First-principles data

Task: estimate the HSE06 hybrid DFT result for a tungsten–lanthanum defect pair (W$_{Hf}$–La$_{Zr}$) in ordered Hf$_{0.5}$Zr$_{0.5}$O$_{2}$ (space group Pc, no. 7) (atomically ordered alloy) (remark: some electrons of La_Zr–W_Hf(-4) may be the host's own).
Answer: spin magnetic moment in the -4 charge state 1 μB

Q: What does HSE06 hybrid DFT give for an oxygen–germanium defect pair (O$_{i}$–Ge$_{Y}$) in bixbyite yttrium sesquioxide?
A: The spin magnetic moment in the +2 charge state is 1 μB, the spin magnetic moment in the +1 charge state is 0 μB and the spin magnetic moment in the -3 charge state is 0 μB.

Task: estimate the HSE06 hybrid DFT result for a vacancy of O next to interstitial H in HfO2 (space group Pca21).
Answer: spin magnetic moment in the +3 charge state 0 μB, spin magnetic moment in the -1 charge state 0 μB and spin magnetic moment in the -3 charge state 0 μB

Q: What does HSE06 hybrid DFT give for a silicon–silicon defect pair (Si$_{C}$–Si$_{C}$) in carbon (C) (space group Fd$\bar{3}$m, no. 227)?
A: The spin magnetic moment in the +1 charge state is 1 μB, the spin magnetic moment in the 0 charge state is 0 μB and the spin magnetic moment in the -2 charge state is 0 μB.

Q: What does HSE06 hybrid DFT give for a vacancy–gallium defect pair (V$_{O}$–Ga$_{Al}$) in α-aluminum(III) oxide (space group R$\bar{3}$c, no. 167)?
A: The spin magnetic moment in the +2 charge state is 0 μB, the spin magnetic moment in the 0 charge state is 0 μB, the spin magnetic moment in the -1 charge state is 1 μB and the spin magnetic moment in the -2 charge state is 0 μB.

Task: estimate the HSE06 hybrid DFT result for a niobium–aluminum defect pair (Nb$_{Ti}$–Al$_{Ti}$) in rutile (titanium(IV) oxide) (remark: sensitive to the host's soft mode).
Answer: spin magnetic moment in the +2 charge state 2 μB, spin magnetic moment in the +1 charge state 1 μB, spin magnetic moment in the 0 charge state 0 μB and spin magnetic moment in the -1 charge state 1 μB

Q: What does HSE06 hybrid DFT give for a phosphorus–indium defect pair (P$_{Te}$–In$_{Cd}$) in zinc-blende cadmium(II) telluride?
A: The spin magnetic moment in the 0 charge state is 0 μB.

Q: What does HSE06 hybrid DFT give for a sulfur–aluminum defect pair (S$_{Si}$–Al$_{Si}$) in elemental silicon-I?
A: The spin magnetic moment in the +1 charge state is 0 μB and the spin magnetic moment in the 0 charge state is 1 μB.

Q: What does HSE06 hybrid DFT give for C on N's site next to S on N's site in wurtzite GaN (space group P63mc)?
A: The spin magnetic moment in the +1 charge state is 1 μB and the spin magnetic moment in the 0 charge state is 0 μB.

Task: estimate the HSE06 hybrid DFT result for Li on Be's site next to Li on Be's site in wurtzite BeO (space group P63mc).
Answer: spin magnetic moment in the -1 charge state 1 μB and spin magnetic moment in the -2 charge state 0 μB